{"formula": "orthorhombic CsYCdSe3", "sg": "Cmcm", "case": "vacancy on the Cd sublattice", "xc": "r2SCAN+rVV10 with HSE06 band edges", "remark": "further charges may be stable", "transition level above valence band (+2/0) [eV]": 0.27, "transition level below conduction band (+2/0) [eV]": 2.87, "transition level above valence band (-1/-2) [eV]": 1.19, "transition level below conduction band (-1/-2) [eV]": 1.95}
{"formula": "hexagonal Ba3(BO3)As", "sg": "P63/mmc", "case": "Sm incorporated on the Ba sublattice, at (0, 0, 0.25) on the 2b Wyckoff position", "xc": "r2SCAN with HSE06 band edges", "remark": "further charges may be stable; 4f levels left out", "transition level above valence band (+1/0) [eV]": 2.23, "transition level below conduction band (+1/0) [eV]": 0.06}
{"formula": "tetragonal Zn5SeS4", "sg": "I-4m2", "case": "S interstitial", "xc": "r2SCAN with HSE06 band edges", "transition level above valence band (+1/0) [eV]": 0.53, "transition level below conduction band (+1/0) [eV]": 2.51, "transition level above valence band (0/-2) [eV]": 2.93, "transition level below conduction band (0/-2) [eV]": 0.11}
{"formula": "wolframite-type ScTaO4", "sg": "P2/c", "case": "Mg incorporated on the Sc sublattice", "xc": "HSE", "transition level above valence band (+1/-1) [eV]": 0.93, "transition level below conduction band (+1/-1) [eV]": 4.89}
{"formula": "rutile (TiO2)", "case": "vacancy on the O sublattice", "xc": "HSE", "remark": "further charges may be stable", "transition level above valence band (+2/+1) [eV]": 3.12, "transition level below conduction band (+2/+1) [eV]": 0.28}
{"formula": "Mg3HgSe4", "sg": "Pmn21", "case": "Se vacancy, site 2a at 0 0.18 0.37", "xc": "HSE", "remark": "further charges may be stable", "transition level above valence band (+2/0) [eV]": 1.44, "transition level below conduction band (+2/0) [eV]": 1.13}
{"formula": "gamma-Y2Si2O7", "sg": "P21/c", "case": "C on O's site, site 2a at 0 0 0", "xc": "r2SCAN with HSE06 band edges", "remark": "further charges may be stable", "transition level above valence band (+4/0) [eV]": 2.27, "transition level below conduction band (+4/0) [eV]": 4.45, "transition level above valence band (0/-1) [eV]": 3.76, "transition level below conduction band (0/-1) [eV]": 2.97, "transition level above valence band (-1/-2) [eV]": 4.67, "transition level below conduction band (-1/-2) [eV]": 2.06}
{"formula": "rhombohedral Ga3O3(PO4)", "sg": "R3m", "case": "Zn incorporated on the Ga sublattice", "xc": "HSE", "remark": "further charges may be stable", "transition level above valence band (0/-1) [eV]": 1.19, "transition level below conduction band (0/-1) [eV]": 4.24}
{"formula": "rhombohedral CdIn4P4Se", "sg": "R3m", "case": "O incorporated on the P sublattice, Wyck. 3a, frac. coords. 0 0 0.05", "xc": "HSE", "transition level above valence band (+1/0) [eV]": 1.25, "transition level below conduction band (+1/0) [eV]": 0.00}
{"formula": "Ra2In2O5", "sg": "Ima2", "case": "In on Ra's site", "xc": "r2SCAN with HSE06 band edges", "transition level above valence band (+1/0) [eV]": 1.87, "transition level below conduction band (+1/0) [eV]": 0.01}
{"formula": "tetragonal AgCuHgSiSe4", "sg": "I-4", "case": "Mg incorporated on the Cu sublattice", "xc": "r2SCAN with HSE06 band edges", "remark": "further charges may be stable", "transition level above valence band (+1/0) [eV]": 0.84, "transition level below conduction band (+1/0) [eV]": 0.01}
{"formula": "Zn2SiO4 phase II", "case": "Zn interstitial", "xc": "HSE", "remark": "further charges may be stable", "transition level above valence band (+2/+1) [eV]": 3.93, "transition level below conduction band (+2/+1) [eV]": 0.80, "transition level above valence band (+1/0) [eV]": 4.22, "transition level below conduction band (+1/0) [eV]": 0.52}